Simulation summary

Q: What does vdW-DF-cx give for B2 CoAl (Pm-3m)?
A: The unit cell volume is 22.65 Å³ and the number of atoms in the cell is 2.

Q: What does ADP (force field) give for body-centered cubic Nb?
A: The unit cell volume (2 atoms) is 35.45 Å³.

Task: estimate the r²SCAN result for Ga5NP2As2 (R3m).
Answer: unit cell volume (hexagonal axes) 582.4 Å³ and number of formula units Z 3

Q: What does r²SCAN give for rhombohedral AlCoGeMgO$_6$ (R$\bar{3}$)?
A: The unit cell volume (hexagonal axes) is 537.6 Å³ and the number of atoms in the cell is 60.

Task: estimate the optB88-vdW result for hexagonal Ir$_3$LaRh$_2$ (P6/mmm).
Answer: unit cell volume (Z = 1) 107.6 Å³

Q: What does GGA-PBE give for orthorhombic ordered In$_{0.5}$Ga$_{0.5}$N (Pmc2$_1$)?
A: The unit cell volume is 111.5 Å³ and the number of atoms in the cell is 8.

Q: What does HSE give for Pb2Cd6Se4Te3S (Fmm2)?
A: The unit cell volume (64 atoms) is 2132 Å³.

Task: estimate the GGA-PBE result for monoclinic HfO$_6$RuSn$_2$ (C2/m).
Answer: unit cell volume 263.1 Å³, number of atoms in the cell 20 and volume per atom 13.16 Å³